At the r2SCAN+U+rVV10 level, sodium silver iron bromide (NaAgFeBr5) in C2/c, No. 15 shows a hole mass 3° off the c-axis of 1.1 m_e, a mh* along b of 7.4 m_e and a m* of holes at 3° from the normal to (100) of 10 m_e.

At the rev-vdW-DF2 level, calcium nitride (Ca2N) in R-3m, No. 166 shows a sliding barrier ΔE_slide of 0.98 meV Å⁻² and a sliding barrier ΔE_slide (larger value if there are two inequivalent gaps) of 0.98 meV Å⁻².

At the r²SCAN level, intermetallic Au2Sn in I4/mmm, No. 139 shows a shear modulus of 20.5 GPa, an E-modulus of 57.3 GPa, a Poisson's ratio (μ) of 0.40, a calculated density of 14.1 g/cc, a K of 88.7 GPa and a Ranganathan–Ostoja-Starzewski anisotropy index of 1.2.

According to r²SCAN, magnesium plutonium oxide (MgPuO4) in Cmmm, No. 65 has a bulk modulus B0 of 136 GPa.

At the r²SCAN level, intermetallic La2Pt4Ga3Bi in P-4m2, No. 115 shows a density of states at the Fermi level with spin-orbit coupling of 0.49 per eV per atom.

According to r2SCAN shifted to the HSE06 gap, LaMoN3 in Pm has a theoretical absorption threshold measured from the band-gap energy of 0.96 eV, a linear absorption coefficient (direct transitions, 589 nm) of 10 per μm and a limiting efficiency of a 0.5-micrometre-thick solar cell based on the direct absorption spectrum of 10.0 %.

At the HSE level, Sr16Ti15PoO48 in R-3, No. 148 shows a magnetic moment of 0.00 μB/atom.

According to OFR2, intermetallic Rh8FeCo in Cmmm, No. 65 has a magnetic moment of 0.52 μB/atom.